Computed values

r²SCAN run on Ti4AlSn intermetallic (space group C2/m) finished: unit cell volume (12 atoms) = 209.3 Å³
r2SCAN+rVV10 run on Pb3CdSe4 (space group R-3m) finished: unit cell volume (hexagonal axes, 24 atoms) = 653.8 Å³, volume per atom = 27.24 Å³
GGA-PBEsol run on MgCrF6 (magnesium chromium fluoride) (space group R-3) finished: unit cell volume (hexagonal axes, 24 atoms) = 297.3 Å³
PET-OMat-S (machine-learned potential) run on spinel CdAl2S4 (space group Fd-3m) finished: unit cell volume (Z = 8) = 1115 Å³